crystal; theory; remark; result
ZnGa₂Se₄ (100) grown on AlAs (100); r²SCAN+rVV10 with HSE06 band edges; -; "barrier height for holes going from ZnGa₂Se₄ to AlAs -0.31 eV; barrier height for electrons going from AlAs to ZnGa₂Se₄ 0.14 eV"
LaOBr (001) grown on KNdTe₂ (101̄4); r²SCAN+rVV10 with HSE06 band edges; 4f levels left out; "barrier height for holes going from LaOBr to KNdTe₂ -3.12 eV; barrier height for electrons going from KNdTe₂ to LaOBr 0.317 eV"
InGaAs₂ (100) [zincblende (110)] grown on ferroelectric orthorhombic ZrO₂ (110); r²SCAN+rVV10 with HSE06 band edges; -; "barrier height for holes going from InGaAs₂ to ZrO₂ 2.91 eV; barrier height for electrons going from ZrO₂ to InGaAs₂ -2.03 eV"
RbGeI₃ (110) grown on WSe₂ (0001); r²SCAN+rVV10 with HSE06 band edges; -; "barrier height for holes going from RbGeI₃ to WSe₂ 0.190 eV; barrier height for electrons going from WSe₂ to RbGeI₃ -0.868 eV"
AgYTe₂ (101) grown on CaZn₂As₂ (0001); r²SCAN+rVV10 with HSE06 band edges; -; "barrier height for holes going from AgYTe₂ to CaZn₂As₂ -0.459 eV; barrier height for electrons going from CaZn₂As₂ to AgYTe₂ -0.236 eV"
InGaP₂ (100) [zincblende (110)] grown on ZnSe (110); r²SCAN+rVV10 with HSE06 band edges; -; "barrier height for holes going from InGaP₂ to ZnSe 0.586 eV; barrier height for electrons going from ZnSe to InGaP₂ 0.0245 eV"
InGa₃N₄ (010) [wurtzite (11-20)] grown on AlInAs₂ (100) [zincblende (110)]; r²SCAN+rVV10 with HSE06 band edges; -; "barrier height for holes going from InGa₃N₄ to AlInAs₂ -1.04 eV; barrier height for electrons going from AlInAs₂ to InGa₃N₄ -0.25 eV"
BaSiN₂ (010) grown on FeP₂ (010); r²SCAN+rVV10 with HSE06 band edges; -; "barrier height for holes going from BaSiN₂ to FeP₂ 0.87 eV; barrier height for electrons going from FeP₂ to BaSiN₂ 3.40 eV"
ZrSe₃ (001) grown on CdCN₂ (112̄0); r²SCAN+rVV10 with HSE06 band edges; -; "barrier height for holes going from ZrSe₃ to CdCN₂ -0.410 eV; barrier height for electrons going from CdCN₂ to ZrSe₃ -3.06 eV"
R-3m RbLuO2(10-14) on R3m GeTe(11-20); r²SCAN+rVV10 with HSE06 band edges; -; "barrier height for holes going from RbLuO₂ to GeTe -2.26 eV; barrier height for electrons going from GeTe to RbLuO₂ 2.20 eV"
ZnSe (110) grown on ZnSiAs₂ (110); r²SCAN+rVV10; not checked against measurements; "barrier height for holes going from ZnSe to ZnSiAs₂ -0.79 eV; barrier height for electrons going from ZnSiAs₂ to ZnSe -0.35 eV"
monoclinic HfZrO₄ (001) [ferroelectric hafnia (100)] grown on SrO₂ (001); r²SCAN+rVV10 with HSE06 band edges; -; "barrier height for holes going from HfZrO₄ to SrO₂ -1.39 eV; barrier height for electrons going from SrO₂ to HfZrO₄ -0.37 eV"
YVO₄ (100) grown on Ba₂ZnAs₂ (010); r²SCAN+rVV10 with HSE06 band edges; -; "barrier height for holes going from YVO₄ to Ba₂ZnAs₂ -3.92 eV; barrier height for electrons going from Ba₂ZnAs₂ to YVO₄ -0.585 eV"
AlSb (100) grown on ZnAl₂Te₄ (100); r²SCAN+rVV10 with HSE06 band edges; -; "barrier height for holes going from AlSb to ZnAl₂Te₄ 0.48 eV; barrier height for electrons going from ZnAl₂Te₄ to AlSb -0.17 eV"
RbCl (100) grown on ZnSb₂O₆ (100); r²SCAN+rVV10 with HSE06 band edges; -; "barrier height for holes going from RbCl to ZnSb₂O₆ -0.294 eV; barrier height for electrons going from ZnSb₂O₆ to RbCl 3.19 eV"
Cu₂GeSe₃ (010) grown on InGaP₂ (100) [zincblende (110)]; r²SCAN+rVV10 with HSE06 band edges; -; "barrier height for holes going from Cu₂GeSe₃ to InGaP₂ 0.648 eV; barrier height for electrons going from InGaP₂ to Cu₂GeSe₃ -0.650 eV"
Pnma CaTiO3(010) on Fm-3m BaO(100); r²SCAN+rVV10 with HSE06 band edges; -; "barrier height for holes going from CaTiO₃ to BaO -0.587 eV; barrier height for electrons going from BaO to CaTiO₃ 0.113 eV"
Pmc21 ScAlN2(100) [wurtzite (11-20)] on Pnma GeSe(100); r²SCAN+rVV10 with HSE06 band edges; -; "barrier height for holes going from ScAlN₂ to GeSe -1.48 eV; barrier height for electrons going from GeSe to ScAlN₂ 1.40 eV"
NbO₂ (100) grown on TiO₂ (100) [P4₂/mnm]; r²SCAN+rVV10 with HSE06 band edges; -; "barrier height for holes going from NbO₂ to TiO₂ 2.06 eV; barrier height for electrons going from TiO₂ to NbO₂ 0.199 eV"
Mg₃P₂ (110) grown on MnF₂ (100); r²SCAN+rVV10 with HSE06 band edges; -; "barrier height for holes going from Mg₃P₂ to MnF₂ 1.90 eV; barrier height for electrons going from MnF₂ to Mg₃P₂ -0.69 eV"
CoCr₂O₄ (100) grown on InN (112̄0); r²SCAN+rVV10 with HSE06 band edges; -; "barrier height for holes going from CoCr₂O₄ to InN -0.08 eV; barrier height for electrons going from InN to CoCr₂O₄ 3.09 eV"
CuInSe₂ (110) grown on AlAs (110); r²SCAN+rVV10 with HSE06 band edges; -; barrier height for holes going from CuInSe₂ to AlAs 0.21 eV
trigonal Si₃N₄ (101̄0) grown on CaP (101̄0); r²SCAN+rVV10 with HSE06 band edges; -; "barrier height for holes going from Si₃N₄ to CaP -1.51 eV; barrier height for electrons going from CaP to Si₃N₄ 3.61 eV"
F-43m GaAs(110) on P63/mmc CaIn2P2(10-10); r²SCAN+rVV10 with HSE06 band edges; -; "barrier height for holes going from GaAs to CaIn₂P₂ -1.54 eV; barrier height for electrons going from CaIn₂P₂ to GaAs -1.37 eV"